Computed values

r2SCAN with HSE06 band edges run on MgZnO2 in Pmc21, Li on Mg's site (remark: further charges may be stable) finished: 300 K emission peak width (FWHM) for capture of a CBM electron by the 0 charge state = 0.56 eV
r2SCAN+rVV10 run on NbTlOBr4 in C2, monoclinic finished: vibrational free energy at 50 K = 28 meV per atom, vibrational free energy at 100 K = 20 meV per atom, vibrational free energy at 200 K = -8 meV per atom, vibrational free energy at 298 K = -47 meV per atom, vibrational free energy at 600 K = -208 meV per atom, vibrational free energy at 1000 K = -480 meV per atom
HSE06+BSE run on Ba2H2O2BrCl in P3m1, trigonal, 1 + 1 superlattice finished: RI at 589 nm (incl. excitons) = 1.850
vdW-DF-cx run on Al4MgSr in P6/mmm, hexagonal finished: formation energy from the elements = -0.20 eV per atom
r2SCAN run on UNCl in P4/nmm, tetragonal finished: formation energy relative to the convex hull = 0.0 meV per atom, cohesive energy of the solid = 5.89 eV per atom, density = 8.77 g/cm³, heat of formation with spin-orbit effects included = -2.041 eV per atom
r2SCAN+U+rVV10 run on Tl2Cu3NpF12 in R-3m finished: formation energy from the elements = -2.42 eV per atom
PBEsol run on GaCrB2O6 in R-3, rhombohedral, spins parallel finished: maximum site-projected spin moment = 2.804 μB
r2SCAN+rVV10 run on Si0.6Y0.4O1.8 glass (remark: a learned potential made the glass; this method failed its lab check; its conductivities tend to be low) finished: κ_AF(100 K) = 0.396 W/(m·K), κ_AF(150 K) = 0.530 W/(m·K), κ_AF(200 K) = 0.619 W/(m·K), κ_AF(250 K) = 0.683 W/(m·K), κ_AF(400 K) = 0.794 W/(m·K), κ_AF(500 K) = 0.833 W/(m·K)
r2SCAN with the coupling to phonons run on Pd3NiSi4 in P2_1/m, monoclinic finished: electronic heat capacity coefficient γ_el (r2SCAN functional) = 6.65 mJ/(mol K²)
MACE-MPA-0 (machine-learned potential) run on In6N2P3As in P3m1, trigonal finished: formation energy from the elements = -0.01 eV per atom
r2SCAN run on AgErGe in P-62m, hexagonal finished: N(E_F) = 0.099 per eV per atom
HSE06 run on GdLuAs2 in R-3m finished: computed E_g = 0.00 eV
r2SCAN+rVV10 run on Se0.86Te0.09As0.05 glass (remark: a learned potential made the glass) finished: harmonic specific heat at 100 K = 0.222 J g⁻¹ K⁻¹, harmonic specific heat at 150 K = 0.257 J g⁻¹ K⁻¹, harmonic specific heat at 200 K = 0.274 J g⁻¹ K⁻¹, harmonic specific heat at 250 K = 0.282 J g⁻¹ K⁻¹, harmonic specific heat at 300 K = 0.287 J g⁻¹ K⁻¹, harmonic specific heat at 400 K = 0.293 J g⁻¹ K⁻¹
r2SCAN run on CrMg2SrN4 in Pmn2_1, orthorhombic, at 300 K finished: wavenumber below which vibrational modes carry 50% of the heat current = 57 cm⁻¹, wavenumber below which vibrational modes carry 90% of the heat current = 216 cm⁻¹
BEEF-vdW run on GaZnAuSr in R3m, rhombohedral finished: density of states N(E) averaged over approximately E_F ± 0.2 eV = 0.548 states/eV per atom, mean Fermi velocity ⟨v_F⟩ = 5.555 10⁵ m/s
r2SCAN+U run on beta′-NiLiPO4 finished: C44 = 77.8 GPa, C55 = 58.3 GPa, C66 = 62.0 GPa
r2SCAN run on Al2MgSc3 in P4/mmm, tetragonal finished: energy width ΔE of the hyperbolic window = 0.00 eV, average interband ε₂ between 800 and 2500 nm = 26
AMSET without the carriers' screening of phonons (r2SCAN's bands fitted to HSE06's, with spin-orbit coupling) run on Zn5Te4S in I-4, tetragonal, temperature: 600, bands: hse06, carriers: electrons, doping: 19 finished: Seebeck coefficient calculated with AMSET at 600 K and an electron concentration of 10¹⁹ cm⁻³ = -152 uV/K
LDA run on HfZrN2O in I4mm finished: C33 = 290.9 GPa, C44 = 16.28 GPa, Poisson's ratio (Voigt–Reuss–Hill average) = 0.395, v_L (polycrystal) = 6.051 km/s, polycrystalline transverse sound velocity = 2.525 km/s, θ_D from elastic constants = 330.9 K
PBEsol+U+D3(BJ)-ATM run on VAsO5 in P4/nmm, tetragonal finished: C13 = 32.19 GPa, C33 = 42.27 GPa, C44 = 25.05 GPa, Poisson's ratio (Voigt–Reuss–Hill average) = 0.251
r2SCAN run on PtNb2Ti in Ama2, orthorhombic finished: ε″ (interband, 0.5 eV) = 95, ε″ (interband, 0.75 eV) = 67, ε″ (interband, 1 eV) = 58, ε″ (interband, 1.25 eV) = 58, ε″ (interband, 1.5 eV) = 50, ε″ (interband, 2 eV) = 36
r2SCAN run on CsRbSeO3 in P-3m1 finished: V_zz at the O nucleus = 13.4 ×10²¹ V/m², O quadrupolar asymmetry parameter η_Q = 0.07, magnitude of e²qQ/h at the O site = 8.32 MHz, maximum oxygen nuclear quadrupole resonance (NQR) frequency = 2.49 MHz
r2SCAN run on HgCuPd2 in P4/mmm, tetragonal finished: G = 43 GPa, Young modulus = 118 GPa
r2SCAN run on Sn4HgCdPb2Se8 in P2/m, monoclinic finished: formation energy from the elements = -0.45 eV per atom
r2SCAN run on Zr2O in P312, trigonal finished: real part of the relative permittivity at 633 nm = 2.6, ε″(633 nm) = 23
r2SCAN+U run on Fe4Mn4Ca3Sr5O24 in Cm, monoclinic finished: average Bader volume of Sr = 14.7 Å³, average Bader volume of Ca = 11.5 Å³, average Bader volume of Mn = 6.6 Å³, average Bader volume of Fe = 6.6 Å³, average Bader volume of O = 11.7 Å³
r2SCAN+rVV10 run on Bi4AgPt3Sr2 in P-4m2, tetragonal finished: total DOS at the Fermi energy calculated with SOC = 0.33 per eV per atom
PBEsol run on InAl2Y6Mg3 in Immm, orthorhombic (remark: without LO-TO splitting) finished: highest-frequency Γ mode without LO–TO splitting = 253 cm⁻¹
r2SCAN run on BiZnPt in F-43m, cubic finished: R at λ = 450 nm = 55 %, R at λ = 550 nm = 51 %, R at λ = 633 nm = 50 %, R at λ = 650 nm = 50 %
Boltzmann equation in the hybrid HSE06 run on AuGdTe2 in P-42_1m, tetragonal finished: HSE06 average phonon linewidth-to-frequency ratio at 300 K = 17.7 %
r2SCAN run on Au3Pt2Mg4 in C2/m, monoclinic finished: computed energy gap including spin-orbit interaction = 0.00 eV
r2SCAN run on Au2Zr2Mg in P4/mbm, tetragonal finished: wavelength of the dip in R(λ) = 520 nm, reflectance at the dip minimum = 51 %